DFT results

* alpha-PbO2-type GeO2 in Pbcn: GGA-PBEsol unit cell volume (12 atoms) 110.8 Å³, volume per atom 9.236 Å³
* La2IrIn8 in P4/mmm: r²SCAN unit cell volume (Z = 1) 277.5 Å³
* SnSi9 in P2_1: r²SCAN+rVV10 unit cell volume 424.4 Å³, number of formula units Z 2
* SrInGa in P3m1: PET-MAD-S 1.6 (machine-learned potential) (remark: doubtful: it relaxed to a cell whose proportions differ from the given one's by over 8%) unit cell volume (Z = 1) 86.02 Å³
* PbZn3Se2Te2 in R3m: r²SCAN unit cell volume (hexagonal axes) 692.6 Å³, number of formula units Z 3
* ThZrNbSb in Cmcm: r²SCAN unit cell volume 399.4 Å³, number of formula units Z 4
* D03-ordered Fe3Al: LDA unit cell volume (Z = 4) 176.1 Å³, volume per atom 11.00 Å³
* CoNi3Cu4 in Cmm2: GGA-PBEsol unit cell volume (16 atoms) 173.2 Å³
* Zr2PdIn in P4/mmm: GGA-PBEsol unit cell volume (Z = 1) 77.81 Å³, volume per atom 19.45 Å³
* Ca2Au2AsSb in P3m1: HSE06 unit cell volume 144.1 Å³, number of formula units Z 1
* UPt in R-3m: LDA unit cell volume (hexagonal axes, Z = 3) 105.4 Å³
* tetragonal BaTiO3 in P4mm: r²SCAN unit cell volume (5 atoms) 64.87 Å³
* Sc4AsSe3 in I4/mmm: PET-OMat-S (machine-learned potential) unit cell volume 330.2 Å³, number of atoms in the cell 16, volume per atom 20.64 Å³
* ThSb2 in P4/nmm: PET-OMat-S (machine-learned potential) unit cell volume 179.2 Å³, number of atoms in the cell 6, volume per atom 29.87 Å³
* Fe7Ti4O18 in P3: r²SCAN+U unit cell volume 325.1 Å³, number of atoms in the cell 29, volume per atom 11.21 Å³
* AlGa7C2O8 in P1: MACE-MPA-0 (machine-learned potential) unit cell volume 249.6 Å³, number of atoms in the cell 18, volume per atom 13.87 Å³
* CuAuIn2Te4 in I-4: GGA-PBEsol unit cell volume 496.7 Å³, number of formula units Z 2
* WSnS2Se2 in P-6m2: rev-vdW-DF2 unit cell volume (6 atoms) 128.5 Å³, volume per atom 21.42 Å³
* VTaO4 in I-4m2: GGA-PBEsol unit cell volume 144.4 Å³, number of atoms in the cell 12, volume per atom 12.03 Å³
* NaAu in Fd-3m: MACE-MPA-0 (machine-learned potential) unit cell volume 332.1 Å³, number of formula units Z 8, volume per atom 20.76 Å³
* CaSnMoO6 in P312: GGA-PBEsol unit cell volume (Z = 1) 119.5 Å³
* WV2TaC4 in Pmm2: r²SCAN unit cell volume 79.28 Å³, number of atoms in the cell 8
* LaCo3B4O12 in R32: SevenNet-0 (machine-learned potential) unit cell volume (hexagonal axes, Z = 3) 621.5 Å³
* SnO2 in Fddd: GGA-PBEsol unit cell volume (Z = 16) 1099 Å³
* AgSbTe in C2/m: r²SCAN+rVV10 unit cell volume 334.3 Å³, number of atoms in the cell 12
* Ag4C2N3F3 in P-62m: vdW-DF2 (remark: doubtful: it relaxed to a cell whose proportions differ from the given one's by over 8%) unit cell volume (Z = 1) 191.2 Å³
* Li2AgI3 in Cmc2_1: r²SCAN+rVV10 unit cell volume (Z = 4) 790.1 Å³
* CuScS2 in P3m1: r²SCAN+rVV10 unit cell volume 71.56 Å³, number of atoms in the cell 4, volume per atom 17.89 Å³
* PbSi4O9 in C2: HISS unit cell volume 307.9 Å³, number of formula units Z 2
* MgHgCd2Te4 in Cm: GGA-PBEsol unit cell volume 545.0 Å³, number of atoms in the cell 16
* Na2CuF6 in P2_1/c: r²SCAN unit cell volume (Z = 2) 228.2 Å³
* Hf6Si2BC in C2/m: GGA-PBEsol unit cell volume (20 atoms) 331.1 Å³